Computed values

r2SCAN run on tetragonal Sc-Rh-Pt compound Sc₃Rh₂Pt [P4/mmm, #123] finished: distance to the convex hull = 13 meV atom⁻¹, energy of cohesion = 5.92 eV atom⁻¹, DOS(EF) = 0.50 per eV per atom, bare linear specific-heat coefficient γb = 7.02 mJ/(mol K²), mass density = 8.75 g cm⁻³, DFT+SOC formation energy = -1.134 eV atom⁻¹
r2SCAN run on VFe3Ga [Cmcm] finished: distance to the convex hull = 29 meV atom⁻¹, energy of cohesion = 4.43 eV atom⁻¹, DOS(EF) = 0.60 per eV per atom, bare linear specific-heat coefficient γb = 7.05 mJ/(mol K²), mass density = 7.72 g cm⁻³
r2SCAN run on delafossite AgYbO₂ finished: molar heat capacity at constant volume at 50 K = 26.8 J/(mol K), molar heat capacity at constant volume at 100 K = 45.6 J/(mol K), molar heat capacity at constant volume at 200 K = 70.8 J/(mol K), molar heat capacity at constant volume at 298 K = 83.6 J/(mol K), molar heat capacity at constant volume at 600 K = 95.2 J/(mol K), molar heat capacity at constant volume at 1000 K = 98.0 J/(mol K)
r2SCAN run on orthorhombic Zr-Au-Al compound Zr₂Au₄Al₃ [Cmce, #64] finished: distance to the convex hull = 38 meV atom⁻¹, energy of cohesion = 4.55 eV atom⁻¹, DOS(EF) = 0.51 per eV per atom, bare linear specific-heat coefficient γb = 10.80 mJ/(mol K²), mass density = 10.88 g cm⁻³, DFT+SOC formation energy = -0.607 eV atom⁻¹